Q: What does DD-RSH-CAM give for carbon dioxide phase I (under 2 GPa pressure)?
A: The calculated minimum vertical band gap is 12.49 eV.

Q: What does DFT-r2SCAN give for CuPbAsO4 (P-1) ((001) in-plane biaxial strain of +0.75%) (remark: doubtful: a label or description may not fit the structure that was computed)?
A: The calculated minimum vertical band gap is 2.301 eV.